Within HSE06+SOC, K2PtC2 (P-3m1) is found to have an undoped electrical conductivity over relaxation time at 900 K of 0.0092 ×10¹⁸ per Ω m s. SrGeSe₂ (No. 26) was studied in HSE06+SOC, where its undoped electrical conductivity over relaxation time at 600 K equals 0.00012 ×10¹⁸ per Ω m s and its undoped electrical conductivity over relaxation time at 900 K equals 0.0078 ×10¹⁸ per Ω m s. Within HSE06, Ga₇Te₁₀ (No. 155) is found to have a conductivity-to-relaxation-time ratio (undoped, a direction, 900 K) of 0.00049 ×10¹⁸ per Ω m s and an undoped electrical conductivity over relaxation time along the c axis at 900 K of 0.00096 ×10¹⁸ per Ω m s. ZnCaSrSbP (No. 36) was studied in HSE06+SOC, where its undoped electrical conductivity over relaxation time along the c axis at 300 K equals 9.5e-06 ×10¹⁸ per Ω m s, its undoped electrical conductivity over relaxation time along the c axis at 600 K equals 0.0092 ×10¹⁸ per Ω m s and its undoped electrical conductivity over relaxation time along the c axis at 900 K equals 0.11 ×10¹⁸ per Ω m s. Within r2SCAN+SOC, InAsSe₃ (No. 12) (remark: The undoped crystal's own electrons and holes change the coefficient by 10 μV/K or more up to 10¹⁹ per cm³ at 600 K and up to 10²⁰ at 900 K, and the second set's often at heavier doping and lower temperature too. Those values, of which some even have their sign reversed, hang on the gap, and on giving electrons and holes the same relaxation time. r2SCAN usually makes a gap too narrow. HSE06 gives these bands a gap of 0.87 eV) is found to have an electrical conductivity per relaxation time σ/τ of the undoped material in its most conductive direction at 300 K of 0.0037 ×10¹⁸ per Ω m s, an electrical conductivity per relaxation time σ/τ of the undoped material in its most conductive direction at 600 K of 0.53 ×10¹⁸ per Ω m s, an electrical conductivity per relaxation time σ/τ of the undoped material in its most conductive direction at 900 K of 3.3 ×10¹⁸ per Ω m s, an undoped σ/τ along the second-best conducting axis at 300 K of 0.00083 ×10¹⁸ per Ω m s, an undoped σ/τ along the second-best conducting axis at 600 K of 0.11 ×10¹⁸ per Ω m s and an undoped σ/τ along the second-best conducting axis at 900 K of 0.58 ×10¹⁸ per Ω m s. Within HSE06+SOC, AuAgBaSiTe₄ (No. 5) is found to have an undoped electrical conductivity over relaxation time at 300 K of 0.00026 ×10¹⁸ per Ω m s, an undoped electrical conductivity over relaxation time at 600 K of 0.050 ×10¹⁸ per Ω m s and an undoped electrical conductivity over relaxation time at 900 K of 0.35 ×10¹⁸ per Ω m s. Within r2SCAN+SOC, Ca₂Ba₂P₂O (No. 139) (remark: The undoped crystal's own electrons and holes change the coefficient by 10 μV/K or more up to 10¹⁸ per cm³ at 900 K, and the second set's often at heavier doping and lower temperature too. Those values hang on the gap, and on giving electrons and holes the same relaxation time. r2SCAN usually makes a gap too narrow. HSE06 gives these bands a gap of 1.09 eV) is found to have an undoped electrical conductivity over relaxation time at 600 K of 0.0024 ×10¹⁸ per Ω m s and an undoped electrical conductivity over relaxation time at 900 K of 0.052 ×10¹⁸ per Ω m s. K₂S₃ (No. 36) was studied in r2SCAN+SOC, where its undoped electrical conductivity over relaxation time at 900 K equals 0.00083 ×10¹⁸ per Ω m s. Cu₃Ag₃P₂S₈ (No. 1) was studied in r2SCAN+SOC, where its electrical conductivity per relaxation time σ/τ of the undoped material in its most conductive direction at 900 K equals 0.00070 ×10¹⁸ per Ω m s, its undoped σ/τ along the second-best conducting axis at 900 K equals 0.00049 ×10¹⁸ per Ω m s and its lowest principal conductivity over scattering time at 900 K without doping equals 0.00046 ×10¹⁸ per Ω m s. Within HSE06+SOC, ordered BiSbTe₁.₅Se₁.₅ (No. 160) is found to have an undoped electrical conductivity over relaxation time at 300 K of 0.25 ×10¹⁸ per Ω m s, an undoped electrical conductivity over relaxation time at 600 K of 1.0 ×10¹⁸ per Ω m s and an undoped electrical conductivity over relaxation time at 900 K of 2.2 ×10¹⁸ per Ω m s. famatinite (Cu₃SbS₄) was studied in r2SCAN+SOC (remark: The undoped crystal's own electrons and holes change the coefficient by 10 μV/K or more up to 10²¹ per cm³ at 300 K, up to 10²¹ at 600 K and up to 10²¹ at 900 K, and the second set's often at heavier doping and lower temperature too. Those values hang on the overlap, and on giving electrons and holes the same relaxation time. r2SCAN can close a real gap. HSE06 gives these bands a gap of 0.43 eV), where its undoped electrical conductivity over relaxation time at 300 K equals 19 ×10¹⁸ per Ω m s, its undoped electrical conductivity over relaxation time at 600 K equals 24 ×10¹⁸ per Ω m s and its undoped electrical conductivity over relaxation time at 900 K equals 30 ×10¹⁸ per Ω m s. Within r2SCAN+SOC, Sr3As2 (Pnma) (remark: The undoped crystal's own electrons and holes change the coefficient by 10 μV/K or more up to 10¹⁸ per cm³ at 900 K, and the second set's often at heavier doping and lower temperature too. Those values hang on the gap, and on giving electrons and holes the same relaxation time. r2SCAN usually makes a gap too narrow) is found to have a conductivity-to-relaxation-time ratio (undoped, a direction, 600 K) of 2.7e-05 ×10¹⁸ per Ω m s, a conductivity-to-relaxation-time ratio (undoped, a direction, 900 K) of 0.0028 ×10¹⁸ per Ω m s, an undoped electrical conductivity over relaxation time along the b axis at 600 K of 4e-05 ×10¹⁸ per Ω m s, an undoped electrical conductivity over relaxation time along the b axis at 900 K of 0.0042 ×10¹⁸ per Ω m s and an undoped electrical conductivity over relaxation time along the c axis at 600 K of 1.3e-05 ×10¹⁸ per Ω m s. CuAu-ordered GaSb₀.₅As₀.₅ was studied in HSE06+SOC, where its undoped electrical conductivity over relaxation time at 300 K equals 6e-05 ×10¹⁸ per Ω m s, its undoped electrical conductivity over relaxation time at 600 K equals 0.020 ×10¹⁸ per Ω m s and its undoped electrical conductivity over relaxation time at 900 K equals 0.20 ×10¹⁸ per Ω m s. SnCdYb (No. 189) was studied in r2SCAN+SOC (remark: The undoped crystal's own electrons and holes change the coefficient by 10 μV/K or more up to 10²¹ per cm³ at 300 K, up to 10²¹ at 600 K and up to 10²¹ at 900 K, and the second set's often at heavier doping and lower temperature too. Those values, of which some even have their sign reversed, hang on the overlap, and on giving electrons and holes the same relaxation time. r2SCAN can close a real gap), where its conductivity-to-relaxation-time ratio (undoped, a direction, 300 K) equals 16 ×10¹⁸ per Ω m s, its conductivity-to-relaxation-time ratio (undoped, a direction, 600 K) equals 53 ×10¹⁸ per Ω m s, its conductivity-to-relaxation-time ratio (undoped, a direction, 900 K) equals 85 ×10¹⁸ per Ω m s, its undoped electrical conductivity over relaxation time along the c axis at 300 K equals 26 ×10¹⁸ per Ω m s, its undoped electrical conductivity over relaxation time along the c axis at 600 K equals 74 ×10¹⁸ per Ω m s and its undoped electrical conductivity over relaxation time along the c axis at 900 K equals 120 ×10¹⁸ per Ω m s. Within HSE06+SOC, GaGeS (R-3m) is found to have a conductivity-to-relaxation-time ratio (undoped, a direction, 600 K) of 0.0063 ×10¹⁸ per Ω m s, a conductivity-to-relaxation-time ratio (undoped, a direction, 900 K) of 0.090 ×10¹⁸ per Ω m s, an undoped electrical conductivity over relaxation time along the c axis at 600 K of 0.0028 ×10¹⁸ per Ω m s and an undoped electrical conductivity over relaxation time along the c axis at 900 K of 0.038 ×10¹⁸ per Ω m s. ordered Cd₀.₅Zn₀.₅Se₀.₅S₀.₅ (No. 156) was studied in HSE06+SOC, where its conductivity-to-relaxation-time ratio (undoped, a direction, 900 K) equals 0.00033 ×10¹⁸ per Ω m s and its undoped electrical conductivity over relaxation time along the c axis at 900 K equals 0.00029 ×10¹⁸ per Ω m s. NbYN₂ (No. 194) was studied in r2SCAN+SOC (remark: The undoped crystal's own electrons and holes change the coefficient by 10 μV/K or more up to 10¹⁸ per cm³ at 300 K, up to 10¹⁹ at 600 K and up to 10²⁰ at 900 K, and the second set's often at heavier doping and lower temperature too. Those values hang on the gap, and on giving electrons and holes the same relaxation time. r2SCAN usually makes a gap too narrow. HSE06 gives these bands a gap of 0.35 eV), where its undoped electrical conductivity over relaxation time at 300 K equals 0.47 ×10¹⁸ per Ω m s, its undoped electrical conductivity over relaxation time at 600 K equals 2.2 ×10¹⁸ per Ω m s and its undoped electrical conductivity over relaxation time at 900 K equals 4.6 ×10¹⁸ per Ω m s. Within HSE06+SOC, ordered Mg₀.₅Hg₀.₅Se (No. 160) is found to have a conductivity-to-relaxation-time ratio (undoped, a direction, 600 K) of 0.00024 ×10¹⁸ per Ω m s, a conductivity-to-relaxation-time ratio (undoped, a direction, 900 K) of 0.012 ×10¹⁸ per Ω m s, an undoped electrical conductivity over relaxation time along the c axis at 600 K of 0.00014 ×10¹⁸ per Ω m s and an undoped electrical conductivity over relaxation time along the c axis at 900 K of 0.0070 ×10¹⁸ per Ω m s. ZnNdSbO (No. 129) was studied in r2SCAN+SOC (remark: The undoped crystal's own electrons and holes change the coefficient by 10 μV/K or more up to 10¹⁸ per cm³ at 300 K, up to 10¹⁹ at 600 K and up to 10²⁰ at 900 K, and the second set's often at heavier doping and lower temperature too. Those values, of which some even have their sign reversed, hang on the gap, and on giving electrons and holes the same relaxation time. r2SCAN usually makes a gap too narrow. In the DFT code and without spin-orbit coupling, HSE06 gives these bands a gap of 0.83 eV), where its undoped electrical conductivity over relaxation time at 300 K equals 0.016 ×10¹⁸ per Ω m s, its undoped electrical conductivity over relaxation time at 600 K equals 0.45 ×10¹⁸ per Ω m s and its undoped electrical conductivity over relaxation time at 900 K equals 1.8 ×10¹⁸ per Ω m s. Within r2SCAN+SOC, Hg3SeS2 (Cc) (remark: The undoped crystal's own electrons and holes change the coefficient by 10 μV/K or more up to 10¹⁹ per cm³ at 300 K, up to 10²⁰ at 600 K and up to 10²⁰ at 900 K, and the second set's often at heavier doping and lower temperature too. Those values, of which some even have their sign reversed, hang on the overlap, and on giving electrons and holes the same relaxation time. r2SCAN can close a real gap) is found to have a lowest principal conductivity over scattering time at 300 K without doping of 0.85 ×10¹⁸ per Ω m s, a lowest principal conductivity over scattering time at 600 K without doping of 2.2 ×10¹⁸ per Ω m s and a lowest principal conductivity over scattering time at 900 K without doping of 3.9 ×10¹⁸ per Ω m s. PdTeI2 (P-1) was studied in HSE06+SOC, where its electrical conductivity per relaxation time σ/τ of the undoped material in its most conductive direction at 300 K equals 0.00027 ×10¹⁸ per Ω m s, its electrical conductivity per relaxation time σ/τ of the undoped material in its most conductive direction at 600 K equals 0.088 ×10¹⁸ per Ω m s, its electrical conductivity per relaxation time σ/τ of the undoped material in its most conductive direction at 900 K equals 0.83 ×10¹⁸ per Ω m s, its undoped σ/τ along the second-best conducting axis at 300 K equals 0.00012 ×10¹⁸ per Ω m s, its undoped σ/τ along the second-best conducting axis at 600 K equals 0.033 ×10¹⁸ per Ω m s and its undoped σ/τ along the second-best conducting axis at 900 K equals 0.30 ×10¹⁸ per Ω m s. Within HSE06+SOC, As₂Te₂Se (No. 166) is found to have a conductivity-to-relaxation-time ratio (undoped, a direction, 600 K) of 0.021 ×10¹⁸ per Ω m s, a conductivity-to-relaxation-time ratio (undoped, a direction, 900 K) of 0.32 ×10¹⁸ per Ω m s, an undoped electrical conductivity over relaxation time along the c axis at 600 K of 0.0073 ×10¹⁸ per Ω m s and an undoped electrical conductivity over relaxation time along the c axis at 900 K of 0.12 ×10¹⁸ per Ω m s. chalcopyrite SnBeP₂ was studied in HSE06+SOC, where its undoped electrical conductivity over relaxation time at 900 K equals 0.00043 ×10¹⁸ per Ω m s. Bi₂MgBa₂ (No. 36) was studied in HSE06+SOC, where its conductivity-to-relaxation-time ratio (undoped, a direction, 300 K) equals 9.2e-05 ×10¹⁸ per Ω m s, its conductivity-to-relaxation-time ratio (undoped, a direction, 600 K) equals 0.032 ×10¹⁸ per Ω m s, its conductivity-to-relaxation-time ratio (undoped, a direction, 900 K) equals 0.33 ×10¹⁸ per Ω m s, its undoped electrical conductivity over relaxation time along the b axis at 300 K equals 7.7e-05 ×10¹⁸ per Ω m s, its undoped electrical conductivity over relaxation time along the b axis at 600 K equals 0.018 ×10¹⁸ per Ω m s and its undoped electrical conductivity over relaxation time along the b axis at 900 K equals 0.14 ×10¹⁸ per Ω m s. Within r2SCAN+SOC, Sr2Ca3Sb4 (P21/c) (remark: The undoped crystal's own electrons and holes change the coefficient by 10 μV/K or more up to 10¹⁸ per cm³ at 300 K, up to 10²⁰ at 600 K and up to 10²⁰ at 900 K, and the second set's often at heavier doping and lower temperature too. Those values, of which some even have their sign reversed, hang on the gap, and on giving electrons and holes the same relaxation time. r2SCAN usually makes a gap too narrow. HSE06 gives these bands a gap of 0.52 eV) is found to have an undoped electrical conductivity over relaxation time at 300 K of 0.032 ×10¹⁸ per Ω m s, an undoped electrical conductivity over relaxation time at 600 K of 1.2 ×10¹⁸ per Ω m s and an undoped electrical conductivity over relaxation time at 900 K of 4.5 ×10¹⁸ per Ω m s. AgPtF5 (C2/c) was studied in HSE06+SOC, where its undoped electrical conductivity over relaxation time at 900 K equals 0.00026 ×10¹⁸ per Ω m s. Within r2SCAN+SOC, Ga₂SeS₂ (No. 44) (remark: The undoped crystal's own electrons and holes change the coefficient by 10 μV/K or more up to 10¹⁸ per cm³ at 900 K, and the second set's often at heavier doping and lower temperature too. Those values hang on the gap, and on giving electrons and holes the same relaxation time. r2SCAN usually makes a gap too narrow. HSE06 gives these bands a gap of 1.66 eV) is found to have an undoped electrical conductivity over relaxation time at 600 K of 9.7e-05 ×10¹⁸ per Ω m s and an undoped electrical conductivity over relaxation time at 900 K of 0.0069 ×10¹⁸ per Ω m s. Within r2SCAN+SOC, VCu₃Te₂Se₂ (No. 35) (remark: The undoped crystal's own electrons and holes change the coefficient by 10 μV/K or more up to 10¹⁸ per cm³ at 600 K and up to 10¹⁹ at 900 K, and the second set's often at heavier doping and lower temperature too. Those values hang on the gap, and on giving electrons and holes the same relaxation time. r2SCAN usually makes a gap too narrow) is found to have a conductivity-to-relaxation-time ratio (undoped, a direction, 600 K) of 0.017 ×10¹⁸ per Ω m s, a conductivity-to-relaxation-time ratio (undoped, a direction, 900 K) of 0.27 ×10¹⁸ per Ω m s, an undoped electrical conductivity over relaxation time along the b axis at 600 K of 0.013 ×10¹⁸ per Ω m s, an undoped electrical conductivity over relaxation time along the b axis at 900 K of 0.22 ×10¹⁸ per Ω m s, an undoped electrical conductivity over relaxation time along the c axis at 600 K of 0.012 ×10¹⁸ per Ω m s and an undoped electrical conductivity over relaxation time along the c axis at 900 K of 0.19 ×10¹⁸ per Ω m s. Within r2SCAN+SOC, GaCd₂CuTe₄ (No. 121) (remark: The undoped crystal's own electrons and holes change the coefficient by 10 μV/K or more up to 10¹⁹ per cm³ at 900 K, and the second set's often at heavier doping and lower temperature too. Those values hang on the gap, and on giving electrons and holes the same relaxation time. r2SCAN usually makes a gap too narrow. HSE06 gives these bands a gap of 1.09 eV) is found to have an undoped electrical conductivity over relaxation time at 600 K of 0.0077 ×10¹⁸ per Ω m s and an undoped electrical conductivity over relaxation time at 900 K of 0.10 ×10¹⁸ per Ω m s. BaCu4S3 (Cmcm) was studied in r2SCAN+SOC (remark: The undoped crystal's own electrons and holes change the coefficient by 10 μV/K or more up to 10¹⁸ per cm³ at 300 K, up to 10¹⁹ at 600 K and up to 10²⁰ at 900 K, and the second set's often at heavier doping and lower temperature too. Those values, of which some even have their sign reversed, hang on the gap, and on giving electrons and holes the same relaxation time. r2SCAN usually makes a gap too narrow. HSE06 gives these bands a gap of 0.88 eV), where its undoped electrical conductivity over relaxation time at 300 K equals 0.033 ×10¹⁸ per Ω m s, its undoped electrical conductivity over relaxation time at 600 K equals 0.54 ×10¹⁸ per Ω m s and its undoped electrical conductivity over relaxation time at 900 K equals 1.7 ×10¹⁸ per Ω m s. Within r2SCAN+SOC, HfLa₂N₂S₂ (No. 139) (remark: The undoped crystal's own electrons and holes change the coefficient by 10 μV/K or more up to 10¹⁸ per cm³ at 900 K, and the second set's often at heavier doping and lower temperature too. Those values hang on the gap, and on giving electrons and holes the same relaxation time. r2SCAN usually makes a gap too narrow. HSE06 gives these bands a gap of 1.62 eV) is found to have a conductivity-to-relaxation-time ratio (undoped, a direction, 600 K) of 0.00038 ×10¹⁸ per Ω m s, a conductivity-to-relaxation-time ratio (undoped, a direction, 900 K) of 0.019 ×10¹⁸ per Ω m s, an undoped electrical conductivity over relaxation time along the c axis at 600 K of 4.8e-05 ×10¹⁸ per Ω m s and an undoped electrical conductivity over relaxation time along the c axis at 900 K of 0.0025 ×10¹⁸ per Ω m s. Within r2SCAN+SOC, Cu₂Ba₂O₅ (No. 33) (remark: The undoped crystal's own electrons and holes change the coefficient by 10 μV/K or more up to 10¹⁹ per cm³ at 900 K, and the second set's often at heavier doping and lower temperature too. Those values, of which some even have their sign reversed, hang on the gap, and on giving electrons and holes the same relaxation time. r2SCAN usually makes a gap too narrow; The holes are so heavy that they may hop rather than move in bands, which the calculation assumes) is found to have an undoped electrical conductivity over relaxation time at 900 K of 0.0033 ×10¹⁸ per Ω m s.